We ran r2SCAN meta-GGA on GaLa2Si3 (space group Pmm2) and found that its states at the Fermi level per eV per atom of its element (La 5d) is 0.53, its states at the Fermi level per eV per atom of its element (La 4f) is 0.21, its states at the Fermi level per eV per atom of its element (Ga 4s) is 0.12, its states at the Fermi level per eV per atom of its element (Ga 4p) is 0.27 and its states at the Fermi level per eV per atom of its element (Si 3p) is 0.29.
We ran r2SCAN meta-GGA on CdLiK2F6 (space group Fm-3m) and found that its nearest neighbours (Li–F) is 2.00 Å, its nearest neighbours (Cd–F) is 2.12 Å and its nearest neighbours (K–F) is 2.91 Å.
When Al2Ca5Si2N8 (space group Pbcn) (T = 600 K) is calculated with r2SCAN meta-GGA, the median free path (heat carriers) is 14 nm, the median speed (heat carriers) is 4.4 km/s and the median lifetime (heat carriers) is 3.1 ps.
When Ba8Zr3Sb4O24 (space group I4/mmm) is calculated with r2SCAN shifted to the HSE06 gap, the refractive index at long wavelengths is 1.97, the electronic permittivity is 3.88, the refractive index at 589 nm is 2.00, the birefringence at long wavelengths is 0.003, the birefringence at 589 nm is 0.004 and the Abbe number is 43.
When Hg3BeTeS3 (space group R3m) is calculated with PBEsol+D3, the volume is 23.4 Å³ per atom.
When NiCo (space group C2/m) is calculated with r2SCAN meta-GGA, the plasma frequency is 6.91 eV, the rms Fermi velocity is 5.03 ×10⁵ m/s, the resistivity times mean free path is 6.83 ×10⁻¹⁶ Ω m², the lowest plasma frequency is 6.61 eV, the highest plasma frequency is 7.45 eV and the resistivity times mean free path along best axis is 5.71 ×10⁻¹⁶ Ω m².
When holes in Cd2OS (space group Cmc21) is calculated with HSE06 with spin–orbit coupling, the highest power factor over relaxation time (300 K) is 28 ×10¹⁰ W/(m K² s), the highest power factor over relaxation time (600 K) is 56 ×10¹⁰ W/(m K² s) and the highest power factor over relaxation time (900 K) is 74 ×10¹⁰ W/(m K² s).
We ran r2SCAN meta-GGA on KZnBr3·2H2O (space group P21/c) and found that its highest polar longitudinal frequency is 3746 cm-1.